- cubic thallium hexachlorostannate (Tl<sub>2</sub>SnCl<sub>6</sub>) (space group Fm-3m): DFT-HSE06 calculated least direct gap 3.78 eV
- tetragonal Hf<sub>4</sub>MoPd (space group P4/mmm), tantalum atom occupying a hafnium lattice site (next to 9 Hf, 1 Mo and 4 Pd), 1 in 16: DFT-PBEsol substitution energy 0.50 eV
- orthorhombic Zr<sub>3</sub>Nb<sub>2</sub>Sn<sub>2</sub>Ge (space group Ima2): DFT-r2SCAN density 7.93 g/cm³, energy above competing phases 71 meV/atom, cohesive energy 5.61 eV/atom, states at Fermi level 0.58 per eV per atom
- orthorhombic palladium disulfide: r²SCAN with spin–orbit coupling (remark: The undoped crystal's own electrons and holes change the coefficient by 10 μV/K or more up to 10¹⁹ per cm³ at 300 K, up to 10²⁰ at 600 K and up to 10²⁰ at 900 K, and the second set's often at heavier doping and lower temperature too. Those values, of which some even have their sign reversed, hang on the gap, and on giving electrons and holes the same relaxation time. r2SCAN usually makes a gap too narrow. HSE06 gives these bands a gap of 0.86 eV) undoped conductivity over relaxation time (300 K) 0.70 ×10¹⁸ per Ω m s, undoped conductivity over relaxation time (600 K) 3.6 ×10¹⁸ per Ω m s, undoped conductivity over relaxation time (900 K) 8.0 ×10¹⁸ per Ω m s
- Mo2O2(PO4)(P2O7) (space group P-1): r²SCAN+U mean Bader charge (Mo) 2.83 e, mean Bader charge (P) 3.89 e, mean Bader charge (O) -1.33 e
- monoclinic In<sub>3</sub>Ga<sub>3</sub>Sb<sub>2</sub>P<sub>4</sub> (space group Cm), -1.6% biaxial strain in the (001) plane: CHGNet 0.3.0+D3(BJ) (machine-learned potential) energy relative to the unstrained cell 1.548 meV/atom, mean in-plane stress, positive in tension -0.623 GPa
- tetragonal La<sub>2</sub>Ni<sub>3</sub>PtP<sub>4</sub> (space group P-4m2): DFT-r2SCAN permittivity at 633 nm (ε1) 1.8, permittivity at 633 nm (ε2) 17
- hexagonal CaMnOS (space group P6<sub>3</sub>mc): r²SCAN shifted to the HSE06 gap refractive index at long wavelengths 2.13, electronic permittivity 4.52, refractive index at 589 nm 2.21, birefringence at long wavelengths 0.127, birefringence at 589 nm 0.166, Abbe number 17